DFT-PBEsol gives MnFe3PtCo [Pmm2, no. 25] (remark: doubtful; another spin order may be lower) a total magnetic moment of 5.91 μB/formula unit.
r2SCAN+rVV10 predicts that Na7BiSn2O10 [C2] has a total magnetic moment of 0.00 μB/formula unit.
DFT-r2SCAN gives VMoFe2 [P4/mmm, no. 123] a total magnetic moment of 3.29 μB/formula unit.
DFT-r2SCAN predicts that BaAgZnO3 [C2/m, no. 12] has a total magnetic moment of 0.00 μB/formula unit.
DFT-HSE06 gives Li2FeCoO4 [C2/m, no. 12] (remark: another spin order may be lower) a total magnetic moment of 5.00 μB/formula unit.
r2SCAN+rVV10 gives Nb9Se [C2/m, no. 12] a total magnetic moment of 0.00 μB/formula unit.
r2SCAN+rVV10 gives tetragonal NaTaO3 [P4/mbm] a total magnetic moment of 0.00 μB/formula unit.
HSE06+D3 gives Ba11Sb3Te5F21 [P3m1] a total magnetic moment of 0.00 μB/formula unit.
DFT-HSE06 gives NiW2O6 [P21/c] a total magnetic moment of 0.00 μB/formula unit.
rMGGAC predicts that Ba2NiF6 [P-3m1, no. 164] (remark: other calculations of this phase find no net moment) has a total magnetic moment of 2.00 μB/formula unit.
DFT-r2SCAN gives Pd16AlBi7 [I4mm] a total magnetic moment of 0.00 μB/formula unit.
DFT-PBEsol predicts that K2CuF4 [I4/mmm, no. 139] (remark: not the ground state) has a total magnetic moment of 0.00 μB/formula unit.